First-principles data

r²SCAN predicts that monoclinic strontium erbium ruthenium oxide (Sr<sub>3</sub>Er<sub>2</sub>Ru<sub>12</sub>O<sub>36</sub>) in Pm has a volume of the unit cell (53 atoms) of 645.5 Å³.
GGA-PBEsol predicts that CaRu2S4O2 in C2 has a volume of the unit cell of 292.1 Å³ and a number of formula units Z of 2.
GGA-PBEsol predicts that hexagonal iron lead silicide (Fe<sub>3</sub>PbSi<sub>2</sub>) in P-6m2 has a volume of the unit cell of 88.55 Å³, a number of atoms in the cell of 6 and a volume per atom of 14.76 Å³.
MACE-MPA-0 (machine-learned potential) gives monoclinic Fe-Pt-Pd-Ni compound FePt<sub>2</sub>Pd<sub>2</sub>Ni<sub>3</sub> in P2/m a volume of the unit cell (Z = 1) of 109.3 Å³ and a volume per atom of 13.67 Å³.
r²SCAN+rVV10 gives orthorhombic Sr<sub>2</sub>MnSbSe<sub>5</sub> in Cmc2<sub>1</sub> a volume of the unit cell of 956.9 Å³ and a number of formula units Z of 4.
r²SCAN+rVV10 gives orthorhombic thallium mercury selenide (Tl<sub>2</sub>HgSe<sub>4</sub>) in Pmn2<sub>1</sub> a volume of the unit cell (Z = 2) of 408.2 Å³.
r²SCAN predicts that monoclinic titanium iron sulfide (Ti<sub>4</sub>FeS<sub>8</sub>) in C2/m has a volume of the unit cell of 442.0 Å³, a number of atoms in the cell of 26 and a volume per atom of 17.00 Å³.
LDA predicts that hexagonal scandium hafnium nitride (ScHfN<sub>2</sub>) in P6<sub>3</sub>/mmc has a volume of the unit cell (8 atoms) of 88.56 Å³ and a volume per atom of 11.07 Å³.
PET-MAD-S 1.6 (machine-learned potential) predicts that orthorhombic magnesium cadmium telluride (MgCdTe<sub>2</sub>) in Amm2 has a volume of the unit cell of 557.5 Å³ and a number of formula units Z of 4.
LDA gives L12 trinickel silicide a volume of the unit cell (Z = 1) of 40.26 Å³ and a volume per atom of 10.07 Å³.
PET-OMat-S (machine-learned potential) gives monoclinic GaIn<sub>2</sub>BSb<sub>4</sub> in Pm a volume of the unit cell (Z = 1) of 239.5 Å³.
r²SCAN+D3(BJ)-ATM gives monoclinic MgHfSi<sub>2</sub>O<sub>7</sub> in C2 a volume of the unit cell of 249.9 Å³ and a number of atoms in the cell of 22.